Calculated properties

SiB3 [Imma], P on Si's site, site 8i at 0.23 0.25 0.56
functional: r²SCAN with HSE06 band edges
remark: further charges may be stable
donor level (0/+) above E_v: 1.59 eV
donor level (0/+) below E_c: 0.59 eV

Li2ZnBr4 [P-42m]
functional: PBEsol
ΔH_f: -1.4 eV per atom

Sb2Te3 [P-3m1], electrons
functional: r²SCAN with spin–orbit coupling
remark: The undoped crystal's own electrons and holes change the coefficient by 10 μV/K or more up to 10¹⁸ per cm³ at 300 K, up to 10¹⁹ at 600 K and up to 10²⁰ at 900 K, and the second set's often at heavier doping and lower temperature too. Those values hang on the gap, and on giving electrons and holes the same relaxation time. r2SCAN usually makes a gap too narrow. HSE06 gives these bands a gap of 0.16 eV
maximum power factor per unit relaxation time (PF/τ) at 300 K: 19 ×10¹⁰ W/(m K² s)
maximum power factor per unit relaxation time (PF/τ) at 600 K: 52 ×10¹⁰ W/(m K² s)

tetragonal AlHfPd₁₄ [P4/mmm, tetragonal], neutral vacancy on the palladium sublattice (site 3 of 5), periodic cell with 32 atoms
functional: HSE06
DOS within ~0.4 eV of E_F: 0.622 states/eV per atom

Pd3PtIn2Te6 [P-3m1]
functional: r²SCAN+rVV10
absorptive part of the interband relative permittivity at 0.5 eV: 42
absorptive part of the interband relative permittivity at 0.75 eV: 37
absorptive part of the interband relative permittivity at 1 eV: 52
absorptive part of the interband relative permittivity at 1.25 eV: 49
absorptive part of the interband relative permittivity at 1.5 eV: 40
absorptive part of the interband relative permittivity at 2 eV: 23

TaPt12Sn3 [P4/mmm]
functional: r2SCAN
η_Q(Ta): 0.00

ThN(100) on a hexagonal BN(0001) substrate
functional: r²SCAN+rVV10
minimum atom–atom distance between film and substrate: 3.01 Å
interfacial dipole energy: 0.625 eV

BaCrVOS2 [Imma]
functional: r2SCAN
volume per atom: 18 Å³/atom